According to DFT-r2SCAN, Ta2PtPd (Cmmm) (under biaxial strain of +0.5% in the (001) plane) has a lowest optical phonon frequency at Γ (imaginary shown as negative) of 60.29 1/cm.